{"formula": "Sr₃Te₂S", "sg": "P3̄m1, no. 164", "case": "valence-band holes", "xc": "HSE06 + spin-orbit coupling", "thermopower at 900 K for a doping level of 1e+18 cm⁻³ [μV K⁻¹]": 570, "thermopower at 900 K for a doping level of 1e+19 cm⁻³ [μV K⁻¹]": 374, "thermopower at 900 K for a doping level of 1e+20 cm⁻³ [μV K⁻¹]": 194, "thermopower at 900 K for a doping level of 1e+21 cm⁻³ [μV K⁻¹]": 78}
{"formula": "cubic perovskite SrTcO₃", "xc": "DFT (r2SCAN)", "EFG Vzz (Sr) [×10²¹ V/m²]": 0.00, "EFG Vzz (Tc) [×10²¹ V/m²]": 0.00, "EFG Vzz (O) [×10²¹ V/m²]": 7.37, "electric field gradient asymmetry η at the oxygen nucleus": 0.00, "magnitude of CQ(O) [MHz]": 4.56, "highest O NQR frequency [MHz]": 1.37}
{"formula": "Cu3AsSe2S2", "sg": "C2", "xc": "r²SCANh", "atomic volume [Å^3/atom]": 19.6}
{"formula": "SrLaZn₁₀(001) slab", "sg": "Pmmm, no. 47", "case": "half a layer of SrZn termination above Zn", "xc": "DFT (r2SCAN)", "scalar surface stress ½ Tr f (positive if tensile) [N/m]": 1.2}
{"formula": "Zr₃STe₅", "sg": "P3m1, no. 156", "xc": "rev-vdW-DF2", "calculated energy band gap [eV]": 0.00}
{"formula": "ZnSnBiSb", "sg": "R3m, no. 160", "xc": "r²SCAN+rVV10", "mean atoms-in-molecules (AIM) basin volume for Zn [Å3]": 20.1, "mean atoms-in-molecules (AIM) basin volume for Sn [Å3]": 32.0, "mean atoms-in-molecules (AIM) basin volume for Bi [Å3]": 39.4, "mean atoms-in-molecules (AIM) basin volume for Sb [Å3]": 38.4}
{"formula": "La₃Zn₄Si₂", "sg": "P6̄2m, no. 189", "xc": "hybrid DFT (HSE06)", "bulk modulus [GPa]": 66}
{"formula": "Sc₄Rh₂PdZn", "sg": "R3̄m, no. 166", "xc": "DFT (r2SCAN)", "bulk modulus [GPa]": 123}
{"formula": "AlₓGa₁₋ₓN (x = 0.1875)/AlₓGa₁₋ₓN (x = 0.8125) heterostructure, (101̄0) orientation, at the in-plane lattice constant of Al₀.₁₈₇₅Ga₀.₈₁₂₅N", "xc": "HSE06 + spin-orbit coupling", "remark": "this method failed a lab check: barrier for holes", "Ev(Al₀.₁₈₇₅Ga₀.₈₁₂₅N) - Ev(Al₀.₈₁₂₅Ga₀.₁₈₇₅N) [eV]": 0.419}
{"formula": "U₂N₂S", "sg": "P3̄m1, no. 164", "xc": "DFT (r2SCAN)", "density of states N(E) averaged over approximately EF ± 0.2 eV [states/eV per atom]": 0.878, "near-EF spin polarization [%]": 99.98, "maximum spin magnetic moment on a single atom [Bohr magnetons]": 1.583, "experimental value": "ordered moment = 1.3 μB (for U, 4.2 K)"}
{"formula": "Cs₂SnGe₃O₉", "sg": "P6₃/m, no. 176", "xc": "DFT (r2SCAN)", "rms vibrational amplitude of cesium along a single axis at T = 298 K [angstrom]": 0.117, "rms vibrational amplitude of tin along a single axis at T = 298 K [angstrom]": 0.069, "rms vibrational amplitude of germanium along a single axis at T = 298 K [angstrom]": 0.073, "rms vibrational amplitude of oxygen along a single axis at T = 298 K [angstrom]": 0.112}
{"formula": "Nb₂Ru₃Pt₃", "sg": "Pmmm, no. 47", "xc": "DFT (r2SCAN)", "bulk modulus [GPa]": 290}
{"formula": "CsRbCd₂SbBi", "sg": "Pmm2, no. 25", "case": "superlattice period 1 + 1", "xc": "LAK", "remark": "doubtful: it includes the strain energy of another functional's geometry", "enthalpy of formation [eV/atom]": -0.45}
{"formula": "Si₃Ge(112) (P4̄m2) [diamond structure (110)] with a Ru₅Si₃(010) (Pbam) overlayer", "xc": "r²SCAN+rVV10", "remark": "this method failed a lab check: work of separation", "work of separation W_sep [J/m^2]": 3.83}
{"formula": "Gd(SO₄)(OH)", "sg": "P2₁/c, no. 14", "case": "(101̄) facet, O (out of O₄H₂) termination above O (out of GdO), S, O, Gd (out of GdO), O, O₃H₂ (out of O₄H₂) and O, from the bulk band edges", "xc": "hybrid DFT (HSE06)", "valence band maximum below the vacuum level [eV]": 8.94}
{"formula": "Sc₂MoMn₃", "sg": "C2/m, no. 12", "xc": "r²SCAN + spin-orbit coupling", "magnetic anisotropy constant K [MJ/m³]": 1.00, "magnetic anisotropy energy (MAE) [meV per magnetic atom]": 0.21}
{"formula": "RbSnScF₆", "sg": "P1, no. 1", "xc": "DFT (PBEsol)", "calculated Eg^dir [eV]": 4.694}
{"formula": "Cu5O2(AsO4)2", "sg": "P-1", "xc": "r²SCAN+U", "bulk modulus [GPa]": 68}
{"formula": "Ta2NbWRu2", "sg": "Cmmm", "xc": "DFT (r2SCAN)", "density of states N(E) averaged over approximately EF ± 0.2 eV [states/eV per atom]": 0.648}
{"formula": "Li₃P(0001) (P6₃/mmc) with an InSe(0001) (P6̄m2) overlayer", "xc": "r²SCAN+rVV10", "work of separation W_sep [J/m^2]": 0.47, "closest atomic contact across the interface [angstrom]": 2.61}
{"formula": "LaRh3 on diamond(111)", "xc": "DFT (r2SCAN)", "interfacial energy [J/m^2]": 3.18}
{"formula": "Ba₅Si₂N₆", "sg": "C2/m, no. 12", "xc": "DFT (r2SCAN)", "mean net atomic charge of Ba from Bader analysis [e]": 1.37, "mean net atomic charge of Si from Bader analysis [e]": 3.04, "mean net atomic charge of N from Bader analysis [e]": -2.16}
{"formula": "γ-Mg₁₇Al₁₂", "xc": "DFT (r2SCAN)", "phonon energy ħω below which 50% of the resistivity ρ(77 K) arises [meV]": 15}
{"formula": "C₁₉H₁₇NO₃", "sg": "P1̄, no. 2", "xc": "r²SCAN+rVV10", "enthalpy of formation [eV/atom]": -0.18}
{"formula": "Li₂CaMgBr₆", "sg": "R3, no. 146", "xc": "DFT (PBEsol)", "electron band mass [mₑ]": 0.33}
{"formula": "LiCa₂Si₃(110) slab", "sg": "Pnnm, no. 58", "case": "Ca termination above Si and Li", "xc": "DFT (r2SCAN)", "work function [eV]": 3.39}
{"formula": "FrVI₃", "sg": "P6₃/mmc, no. 194", "xc": "r²SCAN+U+rVV10", "average vanadium spin moment with its induced spin polarisation included [Bohr magnetons]": 3}
{"formula": "ScRu₂Bi", "sg": "Fm3̄m, no. 225", "xc": "hybrid DFT (HSE06)", "calculated Eg^SOC [eV]": 0.00}
{"formula": "Pd₄AlSn", "sg": "Pnma, no. 62", "xc": "DFT (r2SCAN)", "bulk resistivity times mean free path along the axis where the product is largest [×10⁻¹⁶ Ω m²]": 18.3}
{"formula": "HfZrTiNb", "sg": "P4mm, no. 99", "xc": "DFT (r2SCAN)", "D(EF) [per eV per atom]": 1.26}
{"formula": "K₂Ag₂ThTe₄", "sg": "C2/m, no. 12", "xc": "r²SCAN+rVV10", "mean net atomic charge of K from Bader analysis [e]": 0.80, "mean net atomic charge of Ag from Bader analysis [e]": 0.08, "mean net atomic charge of Th from Bader analysis [e]": 2.05, "mean net atomic charge of Te from Bader analysis [e]": -0.95}
{"formula": "MoTi", "sg": "Pm-3m", "xc": "DFT (PBEsol)", "remark": "without LO-TO splitting", "highest phonon wavenumber at q = 0 (without LO–TO splitting) [cm⁻¹]": 250}